ZrPbO4 in I41/a / r2SCAN, harmonic / lowest zone-center optical phonon frequency from r2SCAN (imaginary modes shown as negative) 14 cm⁻¹ / ω_max(Γ) (r2SCAN, no LO-TO splitting) 659 cm⁻¹ / minimum r2SCAN phonon frequency at cell-doubling zone-boundary points (negative if imaginary) -47 cm⁻¹ / max. imag. phonon freq. (r2SCAN, listed as negative, 0 if none) -47 cm⁻¹ / highest phonon frequency calculated with r2SCAN 682 cm⁻¹